Calculated properties

- CrRu8 (space group I4/mmm, No. 139): DFT (r2SCAN) cell volume (18 atoms) 241.3 Å³
- PbSnO2 (space group I-4m2, No. 119): PBE+D3(BJ) cell volume 604.2 Å³, number of atoms in the cell 32
- Cu2TiS2 (space group P-3m1, No. 164): r2SCAN+rVV10 cell volume 75.15 Å³, number of formula units Z 1
- Ba4InO (space group I41/a, No. 88): SevenNet-0 (machine-learned potential) cell volume 1140 Å³, number of formula units Z 4, volume per atom 47.51 Å³
- BaGa2SiS6 (space group P1, No. 1): hybrid DFT (HSE06) cell volume (10 atoms) 234.7 Å³, volume per atom 23.47 Å³
- ZnGeO3 (space group C2/m, No. 12): rigid-ion Morse (force field) cell volume (Z = 4) 211.1 Å³
- Cd4SSe3 (space group Cm, No. 8): Stillinger-Weber (force field) cell volume 431.2 Å³, number of formula units Z 2
- VHf (space group Pm-3m, No. 221): DFT (PBE) (remark: not the ground state) cell volume (2 atoms) 36.86 Å³
- YRh4Cd (space group P63mc, No. 186): DFT (r2SCAN) cell volume (Z = 2) 201.8 Å³, volume per atom 16.82 Å³
- hcp Al (space group P63/mmc): revPBE+D3(BJ) cell volume (2 atoms) 30.92 Å³
- AuSnBi (space group F-43m): MS0 cell volume (Z = 4) 315.5 Å³
- Zr6N (space group P-31m, No. 162): DFT (PBEsol) cell volume (7 atoms) 139.5 Å³, volume per atom 19.93 Å³
- CsPbBr3 (space group R-3c, No. 167): DFT (PBEsol) cell volume (hexagonal axes) 1184 Å³, number of atoms in the cell 30, volume per atom 39.46 Å³
- NiFe2SiO6 (space group C2/m): r2SCAN+U cell volume (80 atoms) 816.0 Å³
- KHgZnF6 (space group F-43m, No. 216): DFT (r2SCAN) cell volume (Z = 4) 570.6 Å³
- ZrCu2In (space group Fm-3m, No. 225): MACE-MPA-0 (machine-learned potential) cell volume 267.2 Å³, number of atoms in the cell 16
- V2Rh5Ge (space group Pbam, No. 55): DFT (r2SCAN) cell volume (16 atoms) 218.2 Å³, volume per atom 13.64 Å³
- GaAlNAs (space group Pmn21, No. 31): PET-MAD-S 1.6 (machine-learned potential) cell volume 124.2 Å³, number of atoms in the cell 8
- Pt3P7 (space group P21/c, No. 14): r2SCAN+rVV10 cell volume (Z = 6) 936.6 Å³
- BaMgAg2Te2F2 (space group P4mm, No. 99): PET-MAD-S 1.6 (machine-learned potential) cell volume 176.3 Å³, number of formula units Z 1, volume per atom 22.03 Å³
- Cs2HfF6 (space group Fm-3m, No. 225): DFT (r2SCAN) cell volume (36 atoms) 784.4 Å³
- KPbBiF6 (space group Cmcm, No. 63): DFT (r2SCAN) cell volume (Z = 4) 601.6 Å³
- Ti2ZrNbGe2Si6 (space group C222): PET-OMat-S (machine-learned potential) cell volume 370.9 Å³, number of formula units Z 2
- CoBi2TiO6 (space group C2/c, No. 15): PBE+U cell volume 510.0 Å³, number of formula units Z 4